First-principles data

We ran HSE06 hybrid DFT on BaYCuTe2S (No. 63) and found that its theoretical Eg is 1.24 eV.

We ran r2SCAN meta-GGA on the praseodymium silver telluride PrAg3Te3 (No. 148) and found that its ρ_calc is 6.95 g cm⁻³ and its energy above the lowest-energy combination of other phases is 0 meV/atom.

When electrons as charge carriers in scandium(III) selenide (No. 70) is calculated with r²SCAN + SOC (remark: The undoped crystal's own electrons and holes change the coefficient by 10 μV/K or more up to 10¹⁸ per cm³ at 900 K, and the second set's often at heavier doping and lower temperature too. Those values hang on the gap, and on giving electrons and holes the same relaxation time. r2SCAN usually makes a gap too narrow. HSE06 gives these bands a gap of 1.30 eV), the 600 K Seebeck coefficient when doped to 1e+18 carriers per cubic centimeter is -611 μV K⁻¹, the 600 K Seebeck coefficient when doped to 1e+19 carriers per cubic centimeter is -414 μV K⁻¹, the 600 K Seebeck coefficient when doped to 1e+20 carriers per cubic centimeter is -222 μV K⁻¹ and the 600 K Seebeck coefficient when doped to 1e+21 carriers per cubic centimeter is -69 μV K⁻¹.

We ran r2SCAN meta-GGA on the Mn-Ir compound MnIr5 (No. 38) and found that its average QTAIM charge of Mn is 0.92 e and its average QTAIM charge of Ir is -0.18 e.

When P on As's site in Ga8As7P (F-43m) (site 4a at 0 0 0, in the growth that favours it most) is calculated with r²SCAN with HSE06 band edges, the defect formation energy at the valence band maximum (q = 0) is 0.04 eV.

We ran r2SCAN meta-GGA on the Mn-Pt compound Mn3Pt (No. 115) and found that its ħω_p (intraband, unscreened) is 3.79 eV, its minimum unscreened ħω_p over polarizations is 3.44 eV, its energy of the lowest-lying plasmon is 11.24 eV, its solar-weighted absorptance of an optically thick sample is 47 %, its visible light transmittance of a 10 nm film is 23 % and its hyperbolic window width is 0.00 eV.

When K4Ti4OBr12 (No. 12) is calculated with r²SCAN+U+rVV10, the electron effective mass is 30.00 mₑ.

When the Ca-Au-Sn compound Ca8Au2Sn (No. 12) is calculated with r2SCAN meta-GGA, the Bader volume averaged over Ca sites is 19.3 Å^3, the Bader volume averaged over Au sites is 63.4 Å^3 and the Bader volume averaged over Sn sites is 70.4 Å^3.

We ran HSE06 hybrid DFT on the oxygen 1s core state in CaFe2O4-type strontium yttrium oxide and found that its binding energy relative to the valence band maximum is 526.06 eV.

We ran r2SCAN meta-GGA on the strontium rhodium silicide SrRh3Si2 (No. 74) and found that its G is 85.9 GPa, its elastic modulus (E) is 218 GPa, its Poisson ratio is 0.27, its ρ_calc is 7.61 g cm⁻³, its bulk modulus of elasticity is 156 GPa and its universal anisotropy factor AU is 0.08.

When orthorhombic calcium hafnate (No. 62) is calculated with r²SCAN+rVV10, the r2SCAN+rVV10 work of adhesion Wad with Al(001) is 1.34 J m⁻² and the ratio of work of adhesion to work of cohesion for the interface with Al(001) (DFT, r2SCAN+rVV10) is 0.55.

When the Ti-Mo-Fe compound Ti5Mo4Fe (No. 123) is calculated with DFT (PBEsol), the density of states N(E) averaged over approximately EF ± 0.2 eV is 1.311 states/eV per atom.